r2SCAN+rVV10 with HSE06 band edges gives a Sn(Bi) center in BaBi2O4 [No. 12] (Wyckoff position 4i (0.43, 0, 0.74), at the chemical potential limit that most favours the defect) a formation energy at the VBM for charge state +1 of -0.39 eV, a formation energy at the VBM for charge state 0 of 2.12 eV and a formation energy at the VBM for charge state -1 of 3.99 eV.
r²SCAN predicts that WFeB4 [No. 187] has a magnetization M of 0.00 μB/atom.
PBEsol predicts that La2AuAg3 [No. 25] (under an applied pressure of 3 GPa) has a lowest zone-center optical phonon frequency (negative if imaginary) of 56.79 cm⁻¹.
r2SCAN+rVV10 predicts that Fr2Zn2S3 [No. 12] has a Zn–S nearest-neighbor distance of 2.27 angstrom and a Fr–S nearest-neighbor distance of 3.37 angstrom.
r²SCAN gives LaNiC2 [Cc] an electronic DOS at the Fermi energy of 0.41 per eV per atom.
r2SCAN with HSE06 band edges gives a Sb(Ge) center in Lu2Ge2O7 [No. 2] (2i position, fractional coordinates 0.23, 0.94, 0.35) a PL band width W(300 K) for hole capture by the -1 state of 0.77 eV.
r²SCAN gives Mg2C3 [No. 58] a highest polar longitudinal optical phonon frequency of 1853 cm⁻¹.
r²SCAN gives Ca3GaSn3 [No. 12] a ρλ product along the least favorable axis of 67.3 ×10⁻¹⁶ Ω m².
MACE-MPA-0 (machine-learned potential) predicts that ordered Mg0.75Zn0.25Ge2 [No. 166] has a lowest zone-center optical phonon frequency (negative if imaginary) of 28.08 cm⁻¹.
r2SCAN+rVV10 gives P-3m1 PtTe2(0001) on Pnnm Zr2Se(100) a work of interfacial separation of 1.16 J/m^2, a shortest interfacial contact distance of 2.84 angstrom and a Φ(PtTe2) − Φ(Zr2Se) of 0.58 eV.
r2SCAN+D3(BJ) gives KHCl2 [No. 166] a lowest zone-center optical phonon frequency (negative if imaginary) of 90.48 cm⁻¹, a mean clamped-ion dielectric constant of 2.090, an isotropically averaged refractive index n(λ → ∞) of 1.446 and a refractive index difference n_e − n_o of 0.182.
r²SCAN predicts that ordered MnFe2Ge0.25Si0.75 [No. 166] has a ΔE_f of -0.12 eV per atom.
r²SCAN predicts that Pd14GaTe [No. 38] has a ΔE_f of -0.12 eV per atom.
r²SCAN gives Fe2RhPt5 [No. 55] a DOS at E_F with SOC of 0.62 per eV per atom and an atomization energy per atom with SOC of 5.29 eV per atom.
r2SCAN+SOC gives K2TaAlO6 [Fm-3m] (-1.5% uniaxial strain along [001]) a computed energy band gap of 0.00 eV.
r2SCAN+U predicts that SrFeF5 [No. 15] has an average Bader volume per Sr atom of 17.0 Å^3, an average Bader volume per Fe atom of 7.3 Å^3 and an average Bader volume per F atom of 16.9 Å^3.
r²SCAN predicts that SiO2 [No. 58] has a mean Bader charge on silicon atoms of 3.37 e and a mean Bader charge on oxygen atoms of -1.68 e.
r²SCAN gives NaLi4CuSb2 [No. 160] a volume of 17.6 Å³ per atom.
r2SCAN+rVV10 gives Cs2UO2Se2 [C2/m] (at 600 K) a phonon frequency below which 50% of the heat is carried for a grain size of 100 nm of 37 cm⁻¹ and a phonon frequency below which 90% of the heat is carried for a grain size of 100 nm of 160 cm⁻¹.
r²SCAN gives Ca2Au3Ga4 [No. 64] an electronic DOS at the Fermi energy of 0.40 per eV per atom.
rVV10 predicts that Zr4Te3SeH4I4 [No. 160] has a volume of 23.1 Å³ per atom.
r²SCAN predicts that a V(S)^0 center (site 2 of 2) in Ge7S2Se3Te2 [No. 8] (simulation box of 42 atoms) has a mean radial shift ⟨Δr⟩ of the defect's first neighbours (negative if inward) of -1.108 angstrom and a largest host-atom relaxation distance of 3.086 angstrom.
r2SCAN+rVV10 gives C12H16AuNS [P-1] an elastic stiffness constant C44 of 3.1 GPa, an elastic stiffness constant C55 of 9.4 GPa, an elastic stiffness constant C66 of 6.7 GPa, an elastic stiffness constant C14 of -1.1 GPa, an elastic stiffness constant C15 of 0.9 GPa and an elastic stiffness constant C16 of -1.6 GPa.
r2SCAN with spin–orbit coupling predicts that negative charge carriers (e⁻) in CuInSeS [No. 24] (remark: The undoped crystal's own electrons and holes change the coefficient by 10 μV/K or more up to 10¹⁸ per cm³ at 600 K and up to 10¹⁹ at 900 K, and the second set's often at heavier doping and lower temperature too. Those values hang on the gap, and on giving electrons and holes the same relaxation time. r2SCAN usually makes a gap too narrow. HSE06 gives these bands a gap of 0.97 eV) has a Seebeck coefficient (1e+18 cm⁻³ doping, 300 K) of -145 μV/K and a Seebeck coefficient (1e+19 cm⁻³ doping, 300 K) of -54 μV/K.